Calculated properties

| crystal | space group | functional | result |
|---|---|---|---|
| Al<sub>2</sub>Ti<sub>5</sub>N<sub>3</sub> | R-3m, no. 166 | DFT-r2SCAN | total spin moment 0.00 μB/formula unit |
| K34Cd5SiO24 | P31m | DFT-r2SCAN | total spin moment 0.00 μB per formula unit |